DFT results

Task: estimate the rigid-ion Morse (force field) result for BaSr$_{3}$O$_{4}$ (Cmmm, no. 65).
Answer: cell volume V 287.1 Å³, number of formula units Z 2 and volume per atom 17.94 Å³